compound	symmetry	method	result
Fe3Pd	Pmmn	DFT (PBEsol)	unit-cell volume 98.90 Å³; number of atoms in the cell 8
strontium lead oxide (Sr3PbO4)	Pm-3m	SCAN	unit-cell volume 138.0 Å³; number of formula units Z 1
B1 lead sulfide	-	DFT (PBEsol)	unit-cell volume (Z = 4) 205.7 Å³
cesium potassium indium chloride (Cs2KInCl6)	R-3	DFT (PBEsol)	unit-cell volume (hexagonal axes, Z = 3) 967.0 Å³; volume per atom 32.23 Å³
hafnium titanium chloride (HfTiCl6)	P-31m	rev-vdW-DF2	unit-cell volume 197.0 Å³; number of formula units Z 1
theta-Fe4Al13	C2/m	DFT (PBEsol)	unit-cell volume (102 atoms) 1432 Å³
gadolinium manganese iron silicide (GdMnFeSi2)	I-4m2	SevenNet-l3i5 (machine-learned potential)	unit-cell volume (10 atoms) 156.2 Å³; volume per atom 15.62 Å³
gallium aluminum arsenide (GaAl2As3)	I-4m2	DFT (PBEsol)	unit-cell volume (Z = 2) 274.2 Å³; volume per atom 22.85 Å³
CuAsPCl	P3m1	r²SCAN+D3(BJ)	unit-cell volume (Z = 1) 74.45 Å³; volume per atom 18.61 Å³
strontium nitride hydride	Fd-3m	PET-OMAD-S (machine-learned potential)	unit-cell volume 1223 Å³; number of atoms in the cell 64
PtAg4	R-3m	r2SCAN meta-GGA	unit-cell volume (hexagonal axes, Z = 3) 250.1 Å³; volume per atom 16.67 Å³
potassium thorium iridium germanide (KThIr3Ge3)	P4/nmm	r²SCAN+rVV10	unit-cell volume 324.0 Å³; number of atoms in the cell 16; volume per atom 20.25 Å³
SrAgZn3	Cmcm	r2SCAN meta-GGA	unit-cell volume 417.6 Å³; number of atoms in the cell 20; volume per atom 20.88 Å³
vanadium cadmium oxide (V4Cd5O12)	C2/c	MACE-MPA-0 (machine-learned potential)	unit-cell volume 1100 Å³; number of formula units Z 4
GaV4S8	F-43m	r2SCAN meta-GGA	unit-cell volume (Z = 4) 916.8 Å³
Hf-Nb-Rh compound Hf3NbRh2	P4/mmm	rev-vdW-DF2	unit-cell volume (Z = 1) 107.3 Å³